Calculated properties

Within DFT (r2SCAN), TlBSe3 [Cc] is found to have a vibrational Helmholtz energy A_vib at 50 K of 36 meV/atom, a vibrational Helmholtz energy A_vib at 100 K of 29 meV/atom, a vibrational Helmholtz energy A_vib at 200 K of 2 meV/atom, a vibrational Helmholtz energy A_vib at 298 K of -35 meV/atom, a vibrational Helmholtz energy A_vib at 600 K of -188 meV/atom and a vibrational Helmholtz energy A_vib at 1000 K of -449 meV/atom.
Y2Te4O11 [C2/c, monoclinic] was studied in DFT (r2SCAN), where its shear modulus equals 41 GPa and its modulus of elasticity equals 101 GPa.
Within hybrid DFT (HSE06), a Ti dopant on a Ga site in melt-quenched amorphous gallium-oxygen (40 at.% Ga and 60 at.% O) (mean over sites) (remark: this method missed its lab check; a learned potential made the glass) is found to have a vertical charge transition level above the VBM, charge 0 to +1 of 2.46 eV and a vertical CTL (0 → +1) depth from the CBM of 1.29 eV.
Cm2RuH6 [Fm-3m] was studied in DFT (r2SCAN), where its formation energy equals -0.5 eV/atom.
The (001) face of rubidium tetraperoxotantalate [I-42m, tetragonal] (a half-occupied layer of Rb termination above 2 O, from the bulk band edges) was studied in DFT (r2SCAN), where its surface ionization energy equals 4.6 eV.
CrMnSi2 [P21] was studied in r²SCAN+DMFT at 600 K with a fixed double counting, where its proportion of states on the magnetic ions at the poorer edge of the DMFT band gap, defined as 0 if the gap is absent or set by a broad band equals 0.00 %.
Within PET-OMat-S (machine-learned potential), ZrV5Sn2 [P-4m2, tetragonal] is found to have a bulk modulus of 123 GPa.
Within r²SCAN shifted to the HSE06 gap, stannous oxide [P212121, orthorhombic] is found to have a calculated absorption edge offset above E_g of 0.35 eV, a direct absorption coefficient at 589 nm of 9.8 per μm and an ideal PCE at 0.5 μm absorber thickness (direct transitions only) of 24.2 %.
HfCrN [P4/nmm, tetragonal] (+2% uniaxial strain along [001]) was studied in hybrid DFT (HSE06), where its near-Fermi-level density of states (DOS, window half-width ≈ 0.2 eV) equals 0.304 states/eV per atom, its elastic strain energy equals 5.751 meV/atom and its axial stress under uniaxial loading (tensile positive) equals 7.443 GPa.
Within r²SCAN shifted to the HSE06 gap, Sr2DyNbO6 [P21/c, monoclinic] (remark: 4f levels left out) is found to have a direct absorption onset at α = 1 μm⁻¹ of 5.06 eV, a calculated absorption edge offset above E_g of 0.18 eV, a direct absorption onset at α = 10 μm⁻¹ of 5.22 eV, a direct absorption coefficient at 589 nm of 0.00 per μm and an ideal PCE at 0.5 μm absorber thickness (direct transitions only) of 0.0 %.
RbK2ScCl6 [R-3, rhombohedral] was studied in DFT-PBEsol, where its ε(0) equals 6.
BaAg2SiTe2Se2 [C2, monoclinic] was studied in r²SCAN + SOC, where its SOC-corrected r2SCAN band gap equals 0.44 eV.
Hf5Rh4Zn [P4/mmm, tetragonal] was studied in DFT (r2SCAN), where its DOS at E_F with SOC equals 0.68 per eV per atom and its cohesive energy per atom with spin-orbit coupling (SOC) equals 6.02 eV/atom.
δ-aluminium hydroxide was studied in DFT (r2SCAN), where its K/μ equals 1.07, its longitudinal speed of sound equals 9.01 km s⁻¹, its v_t equals 5.82 km s⁻¹, its mean acoustic wave velocity equals 6.39 km s⁻¹, its Θ_D equals 1009 K and its minimum phonon thermal conductivity equals 3.2 W m⁻¹ K⁻¹.
Fe2SbTe [P-6m2, hexagonal] (double counting: fixed, bands: r2scan, kelvin: 600) was studied in r²SCAN+DMFT at 600 K with a fixed double counting, paramagnetic, where its E_g (DMFT, paramagnetic) equals 0.0 eV, its maximum persistent local moment μ_loc (one Cartesian component, paramagnetic DMFT) equals 1.29 Bohr magnetons and its largest instantaneous local magnetic moment along one axis from DMFT equals 2.05 Bohr magnetons.
Within DFT (r2SCAN), the (310) face of LiCoCr4S8 [F-43m, cubic] is found to have a surface energy of 0.8 J m-2.